| formula | symmetry | system | method | result |
|---|---|---|---|---|
| HfMoCN | P3m1, #156 | - | GGA-PBEsol | density of states within about 0.2 eV of the Fermi level 0.374 states/eV per atom |
| ZrMn2 | I4/mmm, #139 | - | SCAN | density of states within about 0.2 eV of the Fermi level 1.052 states/eV per atom; mean Fermi velocity 3.092 10⁵ m/s |
| Ta2WV2C5 | P3m1, #156 | - | optB88-vdW | density of states within about 0.2 eV of the Fermi level 0.804 states/eV per atom |
| Pt2NiGa | P4/mmm, #123 | applied [001]–[100] shear of +6.75% | LDA (VWN) | density of states within about 0.2 eV of the Fermi level 0.930 states/eV per atom; mean Fermi velocity 2.731 10⁵ m/s; largest spin moment on one atom 0.000 μB |